Simulation summary

IrC2 (Immm) by HSE06 → conventional cell volume (Z = 2) 59.20 Å³, volume per atom 9.867 Å³
Zn2SSe (P-4m2) by MACE-MPA-0 (machine-learned potential) → unit cell volume (4 atoms) 87.75 Å³
WC-type vanadium nitride (P-6m2) by r2SCAN → unit cell volume (2 atoms) 17.14 Å³
zinc nitride (Pn-3m) by HSE06 → unit cell volume 118.3 Å³, number of formula units Z 2, volume per atom 11.83 Å³
LaIrPtGa5 (Imm2) by r2SCAN → unit cell volume (Z = 2) 296.8 Å³
CaInSn4 (Immm) by PBEsol → unit-cell volume (12 atoms) 322.2 Å³
O1-CoO2 (P-3m1) by r2SCAN+U+rVV10 → unit cell volume 29.55 Å³, number of atoms in the cell 3, volume per atom 9.850 Å³
Pb4MgTe2SSe2 (I4mm) by PBEsol → cell volume V (Z = 2) 577.3 Å³